DFT results

compound & space group & method & remark & result \\
\hline
Fe10LuGe2 & Immm & r²SCAN & - & cell volume V 344.2 Å³; number of atoms in the cell 26 \\
ReNCl4 & I4 & rev-vdW-DF2 & - & cell volume V 268.9 Å³; number of atoms in the cell 12; volume per atom 22.41 Å³ \\
SiH3Br & Cmc21 & r2SCAN+rVV10 & - & cell volume V (20 atoms) 339.8 Å³ \\
Pb2Cs2ICl5 & Amm2 & r2SCAN+rVV10 & - & cell volume V 746.0 Å³; number of atoms in the cell 20 \\
NbTi3O7N & Cm & r²SCAN & - & cell volume V 283.9 Å³; number of formula units Z 2 \\
Ir2Zr2La & I4/mmm & optB88-vdW & - & cell volume V 229.8 Å³; number of atoms in the cell 10 \\
TiZrAs2 & P63mc & HSE06 & - & cell volume V (8 atoms) 148.2 Å³ \\
orthorhombic SiP & Cmc21 & optB88-vdW & - & cell volume V (48 atoms) 1008 Å³; volume per atom 21.00 Å³ \\
InSbTe3 & Cm & r2SCAN+D3(BJ) & - & cell volume V 322.7 Å³; number of formula units Z 2 \\
Ta2Rh2GaAl & P-6m2 & PBEsol & - & cell volume V 89.53 Å³; number of formula units Z 1 \\
TaHf2Si2 & P4/mbm & r²SCAN & - & cell volume V 171.0 Å³; number of formula units Z 2 \\
Al5NPSb3 & Cm & r²SCAN & - & cell volume V (20 atoms) 451.0 Å³; volume per atom 22.55 Å³ \\
Bi2ScTiO6 & R3 & optB86b-vdW & - & cell volume V (hexagonal axes, Z = 3) 385.4 Å³ \\
V2Nb5 & R-3m & r²SCAN & - & cell volume V (hexagonal axes, 21 atoms) 350.8 Å³ \\
alpha-Cr2SrO4 & - & r2SCAN+U & - & cell volume V (Z = 4) 351.4 Å³ \\
wurtzite InP & - & GFN1-xTB (tight binding) & - & cell volume V 106.8 Å³; number of atoms in the cell 4 \\
Al4Os2Ru3Fe & P4/mmm & r²SCAN & - & cell volume V (Z = 1) 132.2 Å³ \\
Co2La2Ge & R-3m & r2SCAN+rVV10 & - & cell volume V (hexagonal axes, Z = 3) 357.3 Å³ \\
HgCs2Se2 & I4/mmm & HSE06 & - & cell volume V 489.2 Å³; number of atoms in the cell 10 \\
Pt2Al3 & P-3m1 & PET-MAD-S 1.6 (machine-learned potential) & - & cell volume V 80.06 Å³; number of formula units Z 1 \\
Ni12Y2As7 & P-6 & r2SCAN+rVV10 & - & cell volume V 281.8 Å³; number of atoms in the cell 21; volume per atom 13.42 Å³ \\
ScAsS & P4/nmm & vdW-DF3-opt2 & - & cell volume V 107.6 Å³; number of atoms in the cell 6; volume per atom 17.93 Å³ \\
Mn2NiCoCa6O12 & R32 & PBEsol & not the ground state & cell volume V (hexagonal axes, Z = 3) 740.6 Å³ \\
theta-Ga2Cu & - & r²SCAN & - & cell volume V (3 atoms) 45.51 Å³; volume per atom 15.17 Å³ \\